Calculated properties

At the HISS level, Cd<sub>3</sub>BeS<sub>3</sub>Te (space group P3m1) shows a unit cell volume of 196.3 Å³ and a number of atoms in the cell of 8. At the r2SCAN+rVV10 level, C<sub>40</sub>H<sub>28</sub>CuN<sub>2</sub>O<sub>6</sub> (space group P-1) shows a unit cell volume (77 atoms) of 730.7 Å³. According to r²SCAN, L-SbOF (space group Pnma) has a unit cell volume (12 atoms) of 212.3 Å³. At the MS-PBEl level, NbRu<sub>2</sub>Al<sub>3</sub> (space group P4/mmm) shows a unit cell volume of 86.81 Å³ and a number of atoms in the cell of 6.